According to r2SCAN, Al$_{4}$Ir$_{5}$Mn (space group P4/mmm) has a ΔE$_{f}$ of -0.93 eV/atom. At the HSE06 level, orthorhombic inverse perovskite Ca$_{3}$GeO (space group Pnma) shows a ΔE$_{f}$ of -1.60 eV/atom. According to revTPSS, hauerite (manganese disulfide) has a ΔE$_{f}$ of -0.40 eV/atom. Experimentally, MnS2 (Pa-3) has a formation enthalpy of -223.8 kJ/mol (hauerite, 298 K). According to r2SCAN+rVV10, PuInSrBr$_{6}$ (space group P$\bar{3}$1c) has a ΔE$_{f}$ of -1.78 eV/atom. At the r2SCAN level, ZrIr2Pd (space group P4/mmm) shows a ΔE$_{f}$ of -0.73 eV/atom. According to r2SCAN, Zn$_{2}$Sr$_{2}$Si (space group C2/m) has a ΔE$_{f}$ of -0.36 eV/atom. According to vdW-DF-C09, CuOsLa$_{2}$Si$_{4}$ (space group Amm2) (remark: doubtful: it includes the strain energy of another functional's geometry) has a ΔE$_{f}$ of -0.62 eV/atom. At the PBEsol level, TaRhRuCu (space group F-43m) shows a ΔE$_{f}$ of -0.25 eV/atom. At the r2SCAN+rVV10 level, GaHg$_{2}$Te$_{3}$I (space group Pmn2$_{1}$) shows a ΔE$_{f}$ of -0.28 eV/atom. According to HSE06, Sn$_{3}$TiS$_{7}$Te (space group P3m1) (remark: doubtful: it includes the strain energy of another functional's geometry) has a ΔE$_{f}$ of -0.56 eV/atom. According to r2SCAN+U, Co13O16 (space group R-3m) has a ΔE$_{f}$ of -1.15 eV/atom. According to r2SCAN, Sc$_{2}$Zn$_{4}$AgNaO$_{8}$ (space group P$\bar{3}$m1) has a ΔE$_{f}$ of -2.22 eV/atom. According to r2SCAN, SrPdAgZn (space group R3m) has a ΔE$_{f}$ of -0.43 eV/atom. At the r2SCAN level, Ba2SnSbO6 (space group P4/mmm) (no spin) shows a ΔE$_{f}$ of -2.31 eV/atom. At the HSE06 level, Ti$_{2}$Nb$_{2}$CN$_{3}$ (space group Pm) (remark: doubtful: it includes the strain energy of another functional's geometry) shows a ΔE$_{f}$ of -1.09 eV/atom. According to r2SCAN+U, SrLaMn2O6 (space group I-42m) has a ΔE$_{f}$ of -2.80 eV/atom.